{"compound": "Li4SeS", "space_group": "P4/mmm", "method": "r2SCAN", "energy above hull [meV/atom]": 7, "cohesive energy [eV/atom]": 3.43, "density [g/cm³]": 2.32}
{"compound": "C14H9BrN2", "space_group": "P21", "method": "r2SCAN+rVV10", "energy above hull [meV/atom]": 266, "cohesive energy [eV/atom]": 5.34, "density [g/cm³]": 1.76}